Simulation summary

Fe2MnGa (space group Fm-3m)
functional: r2SCAN+D4
volume: 12.6 Å^3/atom

RbTbSe₂ (space group #166)
functional: r2SCAN+rVV10
ratio of bulk to shear moduli (K/G): 1.60
longitudinal speed of sound: 3.72 km/s
transverse sound velocity: 2.17 km/s
average elastic wave velocity v_m: 2.41 km/s
characteristic Debye temperature Θ: 230 K
amorphous limit of the lattice thermal conductivity: 0.46 W/m·K

CB₄Cl₆O (space group #160), 1.5 GPa
functional: DD-RSH-CAM
calculated minimum vertical band gap: 7.170 eV

UNi₂Ge₂ (space group #139), (103) slab, Ni-terminated, with Ge beneath
functional: r²SCAN
surface relaxation Δz of the outer Ni atoms (relative to the slab center, outward positive): -0.58 Å

LaNi₃Pd₂ (space group #191)
functional: r²SCAN
plasma energy: 4.05 eV
√⟨v_F²⟩: 3.64 ×10⁵ m/s
bulk resistivity × electron mean free path: 13.3 ×10⁻¹⁶ Ω m²
ħω_p,min: 3.86 eV
maximum plasma energy ħω_p: 4.41 eV
resistivity–mean free path product along the best axis: 11.2 ×10⁻¹⁶ Ω m²

CaYbC₂Br (space group #2)
functional: r²SCAN
NN C–C separation: 1.29 Å
minimum ytterbium–carbon bond distance d_min: 2.32 Å
minimum calcium–carbon bond distance d_min: 2.39 Å
minimum calcium–bromine bond distance d_min: 3.02 Å

KMgP (space group #129)
functional: r²SCAN
volume: 24.9 Å^3/atom

YNb₃Fe₈ (space group #156), double counting: fixed, bands: pbesol, kelvin: 600
functional: PBEsol+DMFT at 600 K with a fixed double counting, paramagnetic
DMFT bandgap E_g in the PM phase: 0.0 eV
DFT+DMFT mass enhancement factor: 2.18
γ_DMFT per f.u.: 120.1 mJ/(mol K²)
maximum single-axis long-lived local moment of the paramagnetic phase from DMFT: 1.06 μB
largest equal-time local moment along one axis in DMFT: 2.10 μB

Cs₂AgYbCl₆ (space group #225)
functional: r2SCAN+rVV10
calculated direct band gap: 0.16 eV
calculated E_g^SOC: 0.15 eV

YRhP (space group #109)
functional: r²SCAN
real part of the relative permittivity at 633 nm: -0.54
absorptive part ε_2 of the complex permittivity for 633 nm light: 16

t-hafnium(IV) oxide, ε_biax = -3.6% in the (001) plane
functional: GGA-PBEsol
wavenumber of the lowest-lying optical phonon at the Brillouin zone centre (negative if imaginary): 119.5 cm⁻¹
lattice contribution to the c-axis thermal conductivity at 300 K: 6.220 W/m·K
experiment: unstrained HfO2 (phase not stated): thermal conductivity = 1.7 W/(m K)

Zn₂HfO₄ (space group #227)
functional: GGA-PBEsol
remark: without LO-TO splitting
highest Γ-point phonon frequency: 760 cm⁻¹